First-principles data

At the r²SCAN level, In12 La3 Mg1 in No. 123 shows a width of the photon-energy range with hyperbolic dispersion of 0.00 eV and an average interband ε₂ between 800 and 2500 nm of 66. At the r²SCAN level, Rh2 Si1 Y1 in No. 194 shows a width of the photon-energy range with hyperbolic dispersion of 0.00 eV and an average interband ε₂ between 800 and 2500 nm of 47. According to r²SCAN, Cu3 Sc2 Zn1 in No. 194 has a width of the photon-energy range with hyperbolic dispersion of 0.00 eV and an average interband ε₂ between 800 and 2500 nm of 45. At the r²SCAN level, Ag1 Ca4 Rh1 in No. 15 shows a width of the photon-energy range with hyperbolic dispersion of 0.00 eV and an average interband ε₂ between 800 and 2500 nm of 34. According to r²SCAN+rVV10, Ca2As2Te in I4/mmm has a width of the photon-energy range with hyperbolic dispersion of 2.20 eV and an average interband ε₂ between 800 and 2500 nm of 6.7. According to r²SCAN+rVV10, Bi8 Ca4 Pt3 in No. 115 has a width of the photon-energy range with hyperbolic dispersion of 0.00 eV and an average interband ε₂ between 800 and 2500 nm of 47. According to r²SCAN, Ba4 N1 Zn4 in No. 139 has a width of the photon-energy range with hyperbolic dispersion of 0.00 eV and an average interband ε₂ between 800 and 2500 nm of 14. According to r²SCAN, La1 Sn5 in No. 71 has a width of the photon-energy range with hyperbolic dispersion of 0.00 eV and an average interband ε₂ between 800 and 2500 nm of 55. At the r²SCAN level, Nb12PdAl3 in Pmmm shows a width of the photon-energy range with hyperbolic dispersion of 0.00 eV and an average interband ε₂ between 800 and 2500 nm of 62. At the r²SCAN level, Ag1 Al2 Zn3 in No. 26 shows a width of the photon-energy range with hyperbolic dispersion of 0.00 eV and an average interband ε₂ between 800 and 2500 nm of 75. According to r²SCAN+rVV10, Ba1 Pd2 Sr2 in No. 36 has a width of the photon-energy range with hyperbolic dispersion of 0.00 eV and an average interband ε₂ between 800 and 2500 nm of 28. According to r²SCAN, Si1 Sn1 Sr1 in No. 12 has a width of the photon-energy range with hyperbolic dispersion of 0.00 eV and an average interband ε₂ between 800 and 2500 nm of 9.7.